First-principles data

HSE06 hybrid DFT predicts that Al4CN2O (space group I-42m) has a unit-cell volume of 172.1 Å³ and a number of atoms in the cell of 16.
r2SCAN meta-GGA predicts that Ti₂TaNbC₄ (space group P4mm) has a unit-cell volume (8 atoms) of 85.70 Å³.
r²SCAN+rVV10 gives LiErTe₂ (space group P-42₁m) a unit-cell volume (Z = 2) of 233.1 Å³.
DFT-LDA gives PbZnS₂ (space group P3m1) a unit-cell volume (4 atoms) of 98.11 Å³.
DFT (PBEsol) predicts that tetragonal PdO (space group P42/mmc) has a unit-cell volume (Z = 2) of 49.15 Å³.
r²SCAN+U gives ZnCo2O4 (space group Fd-3m) a unit-cell volume of 525.3 Å³ and a number of formula units Z of 8.
r²SCAN+U gives MgVF₆ (space group C2/m) a unit-cell volume of 207.8 Å³ and a number of formula units Z of 2.
r2SCAN meta-GGA predicts that LuMn₆Se₈ (space group Fm-3m) (remark: not the ground state) has a unit-cell volume (Z = 4) of 1852 Å³ and a volume per atom of 30.86 Å³.